First-principles data

Q: What does r2SCAN meta-GGA give for La2TiPdAs2O2 (space group P-4m2)?
A: The volume of the conventional unit cell is 153.4 Å³ and the number of atoms in the cell is 8.

Task: estimate the r2SCAN meta-GGA result for tetragonal MnFeAs.
Answer: volume of the conventional unit cell 87.90 Å³ and number of atoms in the cell 6

Q: What does r2SCAN meta-GGA give for BaSrZrO4 (space group C2/m)?
A: The volume of the conventional unit cell (Z = 8) is 899.9 Å³.

Q: What does PET-OMat-S+D3(BJ) (machine-learned potential) give for CdI2-type HfS2?
A: The volume of the conventional unit cell (3 atoms) is 64.51 Å³ and the volume per atom is 21.50 Å³.